Simulation summary

Calculations on O$_8$Pb$_6$Si (F$\bar{4}$3m) with DFT-r2SCAN yield a unit cell volume (Z = 4) of 1207 Å³.
With DFT-PBEsol, we obtain for Al$_3$Mn$_2$Ni (P4/mmm) a unit cell volume (6 atoms) of 74.04 Å³.
Calculations on Mg$_5$O$_6$Zn (P$\bar{3}$m1) with rigid-ion Morse (force field) yield a unit cell volume (12 atoms) of 113.4 Å³.
With DFT-PBE, we obtain for BaO$_2$Zn (P3$_1$21) a unit cell volume (Z = 3) of 210.7 Å³.
With rVV10, we obtain for C$_2$CuP$_3$ (Cmcm) a unit cell volume of 404.7 Å³ and a number of formula units Z of 4.
Calculations on Ir$_5$Ni$_2$Pt$_3$ (Cm) with SevenNet-l3i5 (machine-learned potential) yield a unit cell volume (20 atoms) of 286.5 Å³.
Calculations on AsGaNSb (Pmm2) with DFT-r2SCAN yield a unit cell volume (Z = 3) of 242.8 Å³.
Calculations on CSn (Imm2) with DFT (LDA) yield a unit cell volume (12 atoms) of 186.1 Å³ and a volume per atom of 15.51 Å³.
With DFT-r2SCAN, we obtain for ordered In$_{0.75}$Al$_{0.25}$P$_{0.5}$As$_{0.5}$ (Pmm2) a unit cell volume (8 atoms) of 204.4 Å³ and a volume per atom of 25.55 Å³.
With DFT-r2SCAN, we obtain for CdZn3O4 (R-3m) a unit cell volume (hexagonal axes) of 251.9 Å³ and a number of atoms in the cell of 24.
Calculations on LaYAl2O6 (R32) with DFT (LDA) yield a unit cell volume (hexagonal axes, 30 atoms) of 306.3 Å³.
With r²SCAN+D3(BJ), we obtain for CdH$_4$MgO$_4$ (C2/m) a unit cell volume of 174.9 Å³ and a number of formula units Z of 2.
Calculations on NTa (I4$_1$md) with AM05 yield a unit cell volume (8 atoms) of 84.96 Å³.
Calculations on MgNaSb (P4/nmm) with DFT-PBE yield a unit cell volume of 167.3 Å³, a number of atoms in the cell of 6 and a volume per atom of 27.89 Å³.
Calculations on Ge$_2$NiPd (P2$_1$/m) with DFT-PBE yield a unit cell volume of 123.2 Å³, a number of formula units Z of 2 and a volume per atom of 15.40 Å³.
With SevenNet-l3i5 (machine-learned potential), we obtain for PbS$_2$Sn (P4/mmm) a unit cell volume of 103.9 Å³ and a number of formula units Z of 1.